monoclinic BiTeSe (C2/m) was studied in r2SCAN+rVV10, where its net moment per formula unit equals 0.00 μB.

Within GGA-PBEsol, tetragonal CoAu (P4/mmm) (remark: another spin order may be lower) is found to have a net moment per formula unit of 1.77 μB.

monoclinic Ag2In2SiSe6 (Cc) was studied in r2SCAN+rVV10, where its total magnetic moment equals 0.00 μB/formula unit.

Within r2SCAN+rVV10, tetragonal SrVP (P4/nmm) is found to have a total spin moment per formula unit of 0.00 μB.

Within r2SCAN+U+rVV10, hexagonal Tl3MnO4 (P6_3) is found to have a magnetic moment per formula unit of 2.0 μB.

tetragonal Hg2GeSe4 (I-4) was studied in r2SCAN+rVV10, where its total spin moment per formula unit equals 0.00 μB.

Within r2SCAN+rVV10, Bi2Sb2Te3 (R-3m) is found to have a magnetic moment of 0.00 μB/formula unit.

Within r2SCAN+rVV10, monoclinic RaThBr6 (C2/m) is found to have a magnetic moment of 0.00 μB/formula unit.

orthorhombic Fe4Co2BP2 (Amm2) was studied in r²SCAN, where its total magnetic moment per formula unit equals 9.8 μB.

monoclinic chromium orthovanadate (CrVO4) (P2_1) was studied in r2SCAN+U, where its net moment per formula unit equals 3.0 μB.

Within r²SCAN, cubic MgPd6Tl (Fm-3m) is found to have a total spin moment of 0.00 μB per formula unit.

monoclinic Tl3Al2F9·2H2O (C2) was studied in r²SCAN, where its net moment per formula unit equals 0.00 μB.

BaNiTe2O8 (R-3) was studied in LAK (remark: another spin order may be lower), where its total magnetic moment per formula unit equals 2.00 μB.

triclinic Cu3Mn2O3F3 (P1) was studied in r²SCAN, where its total spin moment per formula unit equals 8.00 μB.

Within r²SCAN, HfSn3O8 (P2/c) is found to have a net magnetic moment of 0.00 μB per formula unit.

tetragonal Pa2C2BrCl (P4mm) was studied in r²SCAN, where its total spin moment equals 0.00 μB/formula unit.

Within TPSS, monoclinic Pb2HfRuO6 (C2/m) (remark: another spin order may be lower) is found to have a total spin moment per formula unit of 2.00 μB.

hexagonal KLi6Ti8B24 (P6/mmm) was studied in r²SCAN, where its magnetic moment equals 0.00 μB per formula unit.

hexagonal NaTaSe2 (P-6m2) was studied in r²SCAN, where its magnetic moment equals 0.00 μB per formula unit.

monoclinic CaBiO2Cl (P2_1/m) was studied in r2SCAN+rVV10, where its total magnetic moment per formula unit equals 0.00 μB.

Within rev-vdW-DF2, monoclinic HfZr2VSe8 (P2/m) (remark: another spin order may be lower) is found to have a net magnetic moment of 1.15 μB/formula unit.

cubic W4Ni2C (Fd-3m) was studied in r²SCAN, where its total spin moment equals 0.00 μB/formula unit.

Within r²SCAN, tetragonal Zr4ON (I4_1md) is found to have a total magnetic moment of 0.00 μB per formula unit.

Within r2SCAN+U, NaMnAlO3 (R3m) is found to have a total spin moment of 0.00 μB/formula unit.

Within TM, tetragonal MnCoNi2 (P4/mmm) is found to have a total magnetic moment of 5.11 μB per formula unit.

Within r²SCAN, Rb5Fe2MnO6 (I-42d) (remark: another spin order may be lower) is found to have a total magnetic moment of 12.00 μB/formula unit.

Within r2SCAN+rVV10, monoclinic BaAu2S8O28 (C2) is found to have a net moment of 0.00 μB/formula unit.

trigonal InVCSn (P3m1) was studied in GGA-PBEsol (remark: another spin order may be lower), where its total magnetic moment equals 0.61 μB per formula unit.

Within r²SCAN, hexagonal Y2Co3In (P6_3/mmc) is found to have a net magnetic moment of 3.93 μB/formula unit.

hexagonal V3WS6 (P6_322) was studied in r2SCAN+rVV10, where its magnetic moment per formula unit equals 0.00 μB.

tetragonal TaWSi4 (P4/mmm) was studied in r²SCAN, where its M_tot equals 0.00 μB per formula unit.

hexagonal Ti7Co5B6 (P6/mmm) was studied in r²SCAN (remark: the magnetic order is undecided), where its net moment per formula unit equals 0.07 μB.